Simulation summary

Calculations on HfSnSSe3 (P3m1) with r2SCAN+D3(BJ) yield a hole effective mass mh* harmonically averaged over directions of 0.297 m0.